DFT results

crystal; symmetry; functional; result
C₃₂H₂₆N₂O₄; P-1, no. 2; r2SCAN+rVV10; "energy above the hull (EAH) 130 meV/atom; energy of cohesion 5.31 eV per atom; ρ 1.53 g/cm³"
Sr₂UNpS₆; P2₁/c, no. 14; r2SCAN+rVV10; "energy above the hull (EAH) 39 meV/atom; energy of cohesion 5.41 eV per atom; ρ 5.35 g/cm³; formation enthalpy with spin-orbit coupling -2.081 eV per atom"
BiMn₂O₂(AsO₄); Pnma, no. 62; r2SCAN+U; "energy above the hull (EAH) 4 meV/atom; ρ 5.82 g/cm³; formation enthalpy with spin-orbit coupling -1.709 eV per atom"
GdTiO3; Pnma; r2SCAN+U; "energy above the hull (EAH) 0.0 meV/atom; ρ 7.09 g/cm³"